1. halite (NaCl), r2SCAN-optimized structure: r2SCAN with independent particles and HSE06's gap, where absorption reaches 1 per μm calculated optical bandgap 6.56 eV [expt.: band gap 8.5 eV (rock-salt, approximate)]